Calculated properties

At the PBE level, GaAl2P3 in Imm2 shows a unit cell volume (Z = 2) of 250.7 Å³. At the PBEsol level, Sr2Cu2ScAlN2 in Imma shows a unit cell volume of 577.0 Å³ and a number of formula units Z of 4. At the HSE06 level, BaSrCoNiO6 in F-43m (remark: doubtful) shows a unit cell volume of 454.8 Å³ and a number of atoms in the cell of 40. According to SOGGA, CaGa2S3Se in P1 has a unit cell volume (7 atoms) of 157.9 Å³ and a volume per atom of 22.56 Å³. At the HSE06 level, glaserite K1.5Na0.5SO4 shows a unit cell volume (14 atoms) of 209.0 Å³. At the PET-OMat-S (machine-learned potential) level, diamond cubic silicon shows a unit cell volume of 163.4 Å³ and a number of atoms in the cell of 8. According to r2SCAN, Y5PSe4 in I4/mmm has a unit cell volume of 474.4 Å³, a number of formula units Z of 2 and a volume per atom of 23.72 Å³. According to PBE, gallium phosphate (GaPO4) in I-4 has a unit cell volume (Z = 2) of 187.2 Å³ and a volume per atom of 15.60 Å³.